Simulation summary

At the HSE03 level, Zn4AsPN6 [Cm] (-1% biaxial strain in the (010) plane) shows a calculated minimum direct energy gap of 3.859 eV. According to hybrid DFT (HSE06), Sc2InGaO6 [R3] (+1.5% uniaxial strain along [11-20]) has a calculated minimum direct energy gap of 4.840 eV.